With DFT (r2SCAN), we obtain for an oxygen–zinc divacancy (VO–VZn) in ZnO a charge-state transition level (+/0) referenced to the VBM of -0.02 eV.
With hybrid DFT (HSE06), we obtain for S replacing O (SO) in Pr2(HPO3)3·H2O (P2_1/c, #14) (Wyck. 4e, frac. coords [0.19, 0.67, 0.64]) (remark: 4f levels left out) a charge-state transition level (2+/0) referenced to the VBM of 1.34 eV and a charge-state transition level (2+/0) under the CBM of 6.09 eV.
Calculations on F replacing O (FO) in AuAgBa4O6 (Cmcm, #63) (at (x, y, z) = (0.16, 0.4, 0.25), Wyckoff 8g) with hybrid DFT (HSE06) (remark: further charges may be stable) yield a charge-state transition level (+/0) referenced to the VBM of 2.24 eV and a charge-state transition level (+/0) under the CBM of 0.83 eV.
Calculations on interstitial H (H_i) in Hg2MgS3 (Imm2, #44) with hybrid DFT (HSE06) yield a charge-state transition level (+/0) referenced to the VBM of 1.53 eV and a charge-state transition level (+/0) under the CBM of 0.01 eV.
With r²SCAN+rVV10 with HSE06 band edges, we obtain for interstitial H (H_i) in Sn2Ba3P4 (P2_1/c, #14) a charge-state transition level (+/-) referenced to the VBM of 1.10 eV and a charge-state transition level (+/-) under the CBM of 0.24 eV.
Calculations on N on O's site in CoNbO4 (C2/m) (site 4i at 0.26 0 0.64) with hybrid DFT (HSE06) yield a charge-state transition level (+/0) referenced to the VBM of 0.43 eV, a charge-state transition level (+/0) under the CBM of 2.94 eV, a charge-state transition level (0/-) referenced to the VBM of 1.78 eV and a charge-state transition level (0/-) under the CBM of 1.58 eV.
Calculations on C replacing O (CO) in TiO2-II (Pbcn, #60) with hybrid DFT (HSE06) (remark: further charges may be stable) yield a charge-state transition level (4+/2+) referenced to the VBM of 3.03 eV, a charge-state transition level (4+/2+) under the CBM of 1.16 eV, a charge-state transition level (2+/0) referenced to the VBM of 3.04 eV, a charge-state transition level (2+/0) under the CBM of 1.15 eV, a charge-state transition level (0/2-) referenced to the VBM of 3.07 eV and a charge-state transition level (0/2-) under the CBM of 1.12 eV.
With r²SCAN with HSE06 band edges, we obtain for As replacing Si (AsSi) in HfRu2Si (Fm-3m, #225) a charge-state transition level (+/0) referenced to the VBM of 0.84 eV and a charge-state transition level (+/0) under the CBM of 0.00 eV.
With r²SCAN+rVV10 with HSE06 band edges, we obtain for interstitial H (H_i) in BiAgP2Se6 (R-3, #148) a charge-state transition level (+/-) referenced to the VBM of 0.89 eV and a charge-state transition level (+/-) under the CBM of 1.15 eV.
With hybrid DFT (HSE06), we obtain for Pb replacing Hf (PbHf) in amorphous HfSiO (atomic ratio Hf:Si:O = 16.7:16.7:66.7) (mean of the individual site values) (remark: this method failed its lab check; a learned potential made the glass; the carrier often lies away from the defect) a charge-state transition level (+/0) referenced to the VBM of 0.73 eV and a charge-state transition level (+/0) under the CBM of 5.21 eV.
Calculations on Zn vacancy in Cd2ZnTe3 (Cc) with r²SCAN+rVV10 with HSE06 band edges yield a charge-state transition level (0/2-) referenced to the VBM of 0.35 eV and a charge-state transition level (0/2-) under the CBM of 1.41 eV.
Calculations on interstitial H (H_i) in ordered CuAlTe1.5Se0.5 (C2, #5) with r²SCAN+rVV10 with HSE06 band edges yield a charge-state transition level (+/-) referenced to the VBM of 0.60 eV and a charge-state transition level (+/-) under the CBM of 1.45 eV.
With DD-RSH-CAM, we obtain for a Mg-on-Ga antisite (MgGa) in Ga2MgGeN4 (I-42m, #121) (remark: further charges may be stable) a charge-state transition level (0/-) referenced to the VBM of 0.89 eV and a charge-state transition level (0/-) under the CBM of 3.06 eV.
Calculations on F on S's site in K2AgSbS4 (Pnn2) (site 4c at 0.04 0.8 0.32) with r²SCAN+rVV10 with HSE06 band edges yield a charge-state transition level (+/-) referenced to the VBM of 0.76 eV and a charge-state transition level (+/-) under the CBM of 1.45 eV.
With r²SCAN with HSE06 band edges, we obtain for an As-on-Cu antisite (AsCu) in aktashite (Hg3Cu6As4S12) (Wyckoff position 9b at (0.03, 0.6, 0)) (remark: further charges may be stable) a charge-state transition level (2+/+) referenced to the VBM of 0.30 eV, a charge-state transition level (2+/+) under the CBM of 0.95 eV, a charge-state transition level (+/0) referenced to the VBM of 0.38 eV and a charge-state transition level (+/0) under the CBM of 0.87 eV.
Calculations on interstitial H (H_i) in ordered Cd0.5Zn0.5Te (R3m, #160) with r²SCAN+rVV10 with HSE06 band edges yield a charge-state transition level (+/-) referenced to the VBM of 0.87 eV and a charge-state transition level (+/-) under the CBM of 0.82 eV.
With r²SCAN with HSE06 band edges, we obtain for Sr replacing Ga (SrGa) in GaAs a charge-state transition level (0/-) referenced to the VBM of 0.50 eV and a charge-state transition level (0/-) under the CBM of 0.85 eV.
With r²SCAN with HSE06 band edges, we obtain for Li replacing Hg (LiHg) in ordered Mg0.5Hg0.5S (P3m1, #156) a charge-state transition level (+/-) referenced to the VBM of 0.41 eV and a charge-state transition level (+/-) under the CBM of 1.31 eV.
Calculations on an O-site vacancy (VO) in TaMgLaSrO6 (Pc, #7) (on the 2a site, fractional coordinates 0.0, 0.48, 0.79) with DD-RSH-CAM yield a charge-state transition level (2+/+) referenced to the VBM of 4.41 eV, a charge-state transition level (2+/+) under the CBM of 2.78 eV, a charge-state transition level (+/0) referenced to the VBM of 5.17 eV, a charge-state transition level (+/0) under the CBM of 2.01 eV, a charge-state transition level (0/-) referenced to the VBM of 5.92 eV and a charge-state transition level (0/-) under the CBM of 1.26 eV.
Calculations on In replacing Ga paired with Li replacing Ga (InGa–LiGa) in β-Ga2O3 (C2/m, #12) with DFT (r2SCAN) (remark: the host may rearrange around In_Ga–Li_Ga(+2); the host may rearrange around In_Ga–Li_Ga(+1)) yield a charge-state transition level (2+/+) referenced to the VBM of -0.52 eV.
With hybrid DFT (HSE06), we obtain for a substitutional B dopant paired with a substitutional B dopant (BSi–BSi) in Si a charge-state transition level (0/2-) referenced to the VBM of 0.27 eV and a charge-state transition level (0/2-) under the CBM of 0.87 eV.
With DD-RSH-CAM, we obtain for As vacancy in CdIn2GeAs4 (I-42m) a charge-state transition level (+/0) referenced to the VBM of 0.48 eV and a charge-state transition level (+/0) under the CBM of 0.06 eV.
Calculations on interstitial Li (Li_i) in CdSO4·H2O (P2_1/c, #14) with r²SCAN with HSE06 band edges (remark: further charges may be stable) yield a charge-state transition level (+/0) referenced to the VBM of 4.47 eV and a charge-state transition level (+/0) under the CBM of 1.15 eV.
Calculations on a Ca-on-Ba antisite (CaBa) in WCaBa2O6 (I4/m, #87) with r²SCAN with HSE06 band edges yield a charge-state transition level (+/0) referenced to the VBM of 0.86 eV and a charge-state transition level (+/0) under the CBM of 3.47 eV.
Calculations on a Hf-site vacancy (VHf) in ordered Hf0.5Zr0.5O2 (P2_1, #4) with r²SCAN with HSE06 band edges (remark: further charges may be stable) yield a charge-state transition level (-/2-) referenced to the VBM of 1.71 eV, a charge-state transition level (-/2-) under the CBM of 3.99 eV, a charge-state transition level (2-/3-) referenced to the VBM of 1.81 eV, a charge-state transition level (2-/3-) under the CBM of 3.90 eV, a charge-state transition level (3-/4-) referenced to the VBM of 1.85 eV and a charge-state transition level (3-/4-) under the CBM of 3.86 eV.
With DFT (r2SCAN), we obtain for O replacing P paired with interstitial H (O_P–H_i) in InP (remark: O_P–H_i(0) has rearranged away from the named sites) a charge-state transition level (2+/0) referenced to the VBM of 0.48 eV.
With r²SCAN with HSE06 band edges, we obtain for interstitial H (H_i) in Hf3Sr2O8 (C2/m, #12) a charge-state transition level (+/-) referenced to the VBM of 4.21 eV and a charge-state transition level (+/-) under the CBM of 1.74 eV.
With r²SCAN with HSE06 band edges, we obtain for a Nb-site vacancy (VNb) in half-Heusler FeNbSb a charge-state transition level (-/2-) referenced to the VBM of 0.68 eV, a charge-state transition level (-/2-) under the CBM of 0.58 eV, a charge-state transition level (2-/3-) referenced to the VBM of 1.20 eV and a charge-state transition level (2-/3-) under the CBM of 0.07 eV.
With r²SCAN with HSE06 band edges, we obtain for a N-site vacancy (VN) in ordered ZnSn0.5Si0.5N2 (Pmn2_1, #31) (on the 2a site, fractional coordinates 0, 0.68, 0.33) a charge-state transition level (2+/+) referenced to the VBM of 0.20 eV, a charge-state transition level (2+/+) under the CBM of 2.35 eV, a charge-state transition level (+/0) referenced to the VBM of 2.52 eV and a charge-state transition level (+/0) under the CBM of 0.03 eV.
With DD-RSH-CAM, we obtain for Se vacancy in Sr5SeS4 (C2/m) (remark: further charges may be stable) a charge-state transition level (2+/+) referenced to the VBM of 2.09 eV, a charge-state transition level (2+/+) under the CBM of 1.98 eV, a charge-state transition level (+/0) referenced to the VBM of 3.26 eV and a charge-state transition level (+/0) under the CBM of 0.81 eV.
Calculations on Si replacing Al (SiAl) in ordered AgAlSe0.5S1.5 (C2, #5) with DD-RSH-CAM yield a charge-state transition level (+/-) referenced to the VBM of 3.17 eV and a charge-state transition level (+/-) under the CBM of 0.39 eV.
With DD-RSH-CAM, we obtain for Mg replacing Tm (MgTm) in Tm3B5O12 (Pmna, #53) (on the 8i (0.14, -0.0, 0.31) site) (remark: further charges may be stable; 4f levels left out) a charge-state transition level (0/-) referenced to the VBM of 2.13 eV and a charge-state transition level (0/-) under the CBM of 6.82 eV.